Task: estimate the r²SCAN result for GaZn2PdMg (Cmcm).
Answer: colour CIELAB (L*) 85, colour CIELAB (a*) -3, colour CIELAB (b*) 1 and colour CIELAB (C*) 3

Q: What does r²SCAN give for α-Al11La3?
A: The colour CIELAB (L*) is 83, the colour CIELAB (a*) is 1, the colour CIELAB (b*) is -1 and the colour CIELAB (C*) is 1.

Q: What does r²SCAN give for SnLa3 (I4/mmm)?
A: The colour CIELAB (L*) is 81, the colour CIELAB (a*) is 0.00, the colour CIELAB (b*) is 1 and the colour CIELAB (C*) is 1.

Q: What does r²SCAN give for PtIr3Zr2Si4 (P-4m2)?
A: The colour CIELAB (L*) is 75, the colour CIELAB (a*) is 3, the colour CIELAB (b*) is 1 and the colour CIELAB (C*) is 3.

Q: What does r²SCAN give for Pt2PdAl (Fmmm)?
A: The colour CIELAB (L*) is 84, the colour CIELAB (a*) is -4, the colour CIELAB (b*) is 5 and the colour CIELAB (C*) is 6.

Task: estimate the r²SCAN result for SmPdP (P63/mmc).
Answer: colour CIELAB (L*) 74, colour CIELAB (a*) -3, colour CIELAB (b*) 13 and colour CIELAB (C*) 13

Task: estimate the r²SCAN result for LaPdGeP (P4/nmm).
Answer: colour CIELAB (L*) 68, colour CIELAB (a*) -3, colour CIELAB (b*) -8 and colour CIELAB (C*) 8

Task: estimate the r²SCAN result for In2Ag8Sc (C2/m).
Answer: colour CIELAB (L*) 87, colour CIELAB (a*) 0.00, colour CIELAB (b*) 0.00 and colour CIELAB (C*) 0.00

Task: estimate the r²SCAN result for Au2Ho (I4/mmm).
Answer: colour CIELAB (L*) 80, colour CIELAB (a*) -6, colour CIELAB (b*) 16 and colour CIELAB (C*) 17

Task: estimate the r²SCAN result for La2Mg3Zn2 (C2/m).
Answer: colour CIELAB (L*) 85, colour CIELAB (a*) -2, colour CIELAB (b*) 3 and colour CIELAB (C*) 4

Q: What does r²SCAN give for BaSi2 (P6/mmm)?
A: The colour CIELAB (L*) is 67, the colour CIELAB (a*) is 21, the colour CIELAB (b*) is 8 and the colour CIELAB (C*) is 23.

Task: estimate the r2SCAN+rVV10 result for Lu2YbPo4 (P2/m).
Answer: colour CIELAB (L*) 68, colour CIELAB (a*) -6, colour CIELAB (b*) -6 and colour CIELAB (C*) 9

Q: What does r²SCAN give for IrCa2C2 (P-3m1)?
A: The colour CIELAB (L*) is 69, the colour CIELAB (a*) is -4, the colour CIELAB (b*) is -5 and the colour CIELAB (C*) is 6.

Task: estimate the r2SCAN+rVV10 result for Sr2BaSbN (P4/mmm).
Answer: colour CIELAB (L*) 62, colour CIELAB (a*) 0.00, colour CIELAB (b*) -1 and colour CIELAB (C*) 1

Q: What does r²SCAN give for NiFeZrSc (F-43m)?
A: The colour CIELAB (L*) is 76, the colour CIELAB (a*) is -1, the colour CIELAB (b*) is 7 and the colour CIELAB (C*) is 7.

Task: estimate the r²SCAN result for Ga2AgY2 (P4/mbm).
Answer: colour CIELAB (L*) 74, colour CIELAB (a*) 8, colour CIELAB (b*) 6 and colour CIELAB (C*) 10

Task: estimate the r²SCAN result for weberite-type Ag2Te2O7.
Answer: colour CIELAB (L*) 45, colour CIELAB (a*) -3, colour CIELAB (b*) -1 and colour CIELAB (C*) 3

Task: estimate the r²SCAN result for Ag2Ca3 (Immm).
Answer: colour CIELAB (L*) 89, colour CIELAB (a*) 1, colour CIELAB (b*) 6 and colour CIELAB (C*) 6

Q: What does r²SCAN give for La2TiRh4As3 (P-4m2)?
A: The colour CIELAB (L*) is 74, the colour CIELAB (a*) is 0.00, the colour CIELAB (b*) is 0.00 and the colour CIELAB (C*) is 0.00.

Q: What does r²SCAN give for Ga4Ir2YLa (Amm2)?
A: The colour CIELAB (L*) is 78, the colour CIELAB (a*) is -1, the colour CIELAB (b*) is 7 and the colour CIELAB (C*) is 7.

Q: What does r2SCAN+rVV10 give for Bi2PtPdBa (P21/m)?
A: The colour CIELAB (L*) is 71, the colour CIELAB (a*) is 6, the colour CIELAB (b*) is 5 and the colour CIELAB (C*) is 8.

Q: What does r²SCAN give for Pt3NbCa2Si4 (P-4m2)?
A: The colour CIELAB (L*) is 81, the colour CIELAB (a*) is -4, the colour CIELAB (b*) is 7 and the colour CIELAB (C*) is 8.

Task: estimate the r²SCAN result for Ag2Pd8Y (C2/m).
Answer: colour CIELAB (L*) 81, colour CIELAB (a*) -1, colour CIELAB (b*) 3 and colour CIELAB (C*) 3

Task: estimate the r²SCAN result for InZn2Y8 (C2/m).
Answer: colour CIELAB (L*) 79, colour CIELAB (a*) 0.00, colour CIELAB (b*) 2 and colour CIELAB (C*) 2

Task: estimate the r²SCAN result for SnCoSb (F-43m).
Answer: colour CIELAB (L*) 73, colour CIELAB (a*) 1, colour CIELAB (b*) 0.00 and colour CIELAB (C*) 1

Task: estimate the r²SCAN result for RhNiScY (F-43m).
Answer: colour CIELAB (L*) 69, colour CIELAB (a*) 8, colour CIELAB (b*) 4 and colour CIELAB (C*) 9

Q: What does r²SCAN give for Ni2SrGeP (I4mm)?
A: The colour CIELAB (L*) is 76, the colour CIELAB (a*) is 1, the colour CIELAB (b*) is 18 and the colour CIELAB (C*) is 18.

Task: estimate the r²SCAN result for Nb8Sn2Ge (C2/m).
Answer: colour CIELAB (L*) 79, colour CIELAB (a*) 0.00, colour CIELAB (b*) 2 and colour CIELAB (C*) 2

Task: estimate the r²SCAN result for Bi2Pd9Sc (P4/mmm).
Answer: colour CIELAB (L*) 83, colour CIELAB (a*) 0.00, colour CIELAB (b*) 2 and colour CIELAB (C*) 2

Q: What does r²SCAN give for Ca3Hf2NbN6 (C2/m)?
A: The colour CIELAB (L*) is 55, the colour CIELAB (a*) is -4, the colour CIELAB (b*) is -13 and the colour CIELAB (C*) is 14.

Task: estimate the r²SCAN result for RhScLaSi2 (I-4m2).
Answer: colour CIELAB (L*) 77, colour CIELAB (a*) 0.00, colour CIELAB (b*) 3 and colour CIELAB (C*) 3

Q: What does r²SCAN give for Au2Ag3Pd (P6/mmm)?
A: The colour CIELAB (L*) is 83, the colour CIELAB (a*) is -1, the colour CIELAB (b*) is 5 and the colour CIELAB (C*) is 5.